Computed values

| crystal | space group | method | result |
|---|---|---|---|
| MnVP2 (manganese vanadium phosphide) | P-3m1, No. 164 | PET-OMat-S (machine-learned potential) | cell volume (Z = 1) 51.09 Å³ |
| intermetallic Ba4PdAu3 | Pmm2, No. 25 | r²SCAN | unit cell volume 263.8 Å³; number of atoms in the cell 8 |